Calculations on RuAgCu$_2$ in P3m1 with vdW-DF2 yield a D(E) averaged from about 0.2 eV below to about 0.2 eV above E$_F$ of 0.896 states/eV per atom and a mean Fermi velocity ⟨v$_F$⟩ of 4.116 10⁵ m/s.
With r2SCAN, we obtain for Rb$_6$Po$_2$S in P$\bar{3}$m1 a net magnetic moment μ of 0.00 μB per atom.
Calculations on Cr$_3$AlC in Pm$\bar{3}$m (nonmagnetic calculation) with r2SCAN yield an E$_f$ of 0.14 eV per atom.
Calculations on RbSn$_3$As$_3$ in Cmc2$_1$ with r2SCAN yield a calculated density of 4.87 g/cm3, a decomposition energy (negative if stable) of -55 meV per atom and an E$_{coh}$ per atom of 3.05 eV per atom.